Calculated properties

IrCaP (Pmc2<sub>1</sub>, #26) was studied in HSE03, where its unit cell volume equals 232.7 Å³ and its number of atoms in the cell equals 12.
Fe<sub>5</sub>MnSi<sub>2</sub> (P4/mmm, #123) was studied in DFT-r2SCAN, where its unit cell volume equals 89.12 Å³ and its number of atoms in the cell equals 8.
Within DFT-r2SCAN, Ca<sub>2</sub>PI (R-3m, #166) is found to have a unit cell volume (hexagonal axes) of 356.3 Å³ and a number of atoms in the cell of 12.
Within GFN1-xTB (tight binding), In5P4Sb (R3m) is found to have a unit cell volume (hexagonal axes, 30 atoms) of 836.7 Å³.
ScAlCO (P63mc) was studied in MACE-MPA-0 (machine-learned potential), where its unit cell volume (Z = 2) equals 93.49 Å³.
Bi2ScS4Cl (C2/m) was studied in r2SCAN+D3, where its unit cell volume (Z = 2) equals 365.9 Å³.
Within DFT-PBEsol, zirconium ditelluride (P-3m1, #164) is found to have a unit cell volume (3 atoms) of 85.50 Å³.
Within DFT-r2SCAN, TiV2Re (Fm-3m) is found to have a unit cell volume of 228.6 Å³ and a number of atoms in the cell of 16.